Simulation summary

According to MACE-MPA-0 (machine-learned potential), CoFe [R3̄m, rhombohedral] has a unit cell volume (hexagonal axes) of 69.48 Å³ and a number of atoms in the cell of 6.
At the DFT-LDA level, Cu₂OSe [P3m1, trigonal] shows a unit cell volume (Z = 3) of 170.0 Å³.
At the MACE-MPA-0 (machine-learned potential) level, ZrTi2N3 [I4/mmm] shows a unit cell volume of 127.9 Å³ and a number of atoms in the cell of 12.
At the SCAN+rVV10 level, SnSO [P21212] shows a unit cell volume of 223.2 Å³ and a number of atoms in the cell of 12.
According to HSE06+D3, beta-lead dioxide [P4₂/mnm, tetragonal] has a unit cell volume (6 atoms) of 81.36 Å³.
According to WC, hcp ruthenium [P6₃/mmc, hexagonal] has a unit cell volume of 26.96 Å³ and a number of atoms in the cell of 2.
At the r2SCAN meta-GGA level, InAlBP₃ [P3m1, trigonal] shows a unit cell volume (Z = 1) of 115.2 Å³.
At the r2SCAN meta-GGA level, Cu₂MnGeTe₂S₂ [C2, monoclinic] shows a unit cell volume of 369.3 Å³ and a number of formula units Z of 2.